| crystal | symmetry | method | result |
|---|---|---|---|
| Ba₂CaMg₃ | No. 123 | DFT (r2SCAN) | volume of the unit cell (6 atoms) 228.8 Å³ |
| Eu₂P₅Pd₃ | No. 72 | PBE+U | volume of the unit cell 726.0 Å³; number of atoms in the cell 40; volume per atom 18.15 Å³ |
| Fe3Sn2Sb | P6/mmm | DFT (r2SCAN) | volume of the unit cell (6 atoms) 111.5 Å³; volume per atom 18.59 Å³ |
| cubic Laves phase Cr₂Ta | - | MS-PBEl | volume of the unit cell 323.4 Å³; number of atoms in the cell 24; volume per atom 13.47 Å³ |